DFT results

[hybrid DFT (HSE06)] V5GaGe2 [I4/mcm], (101) surface, 4.3 Å film: calculated band gap = 0.00 eV
[hybrid DFT (HSE06)] delafossite YCuO2 [R-3m], +2% biaxial strain in the (11-20) plane, other dimensions held: calculated band gap = 3.91 eV; vs observed: unstrained YCuO2 (phase not stated): optical gap 3.5 eV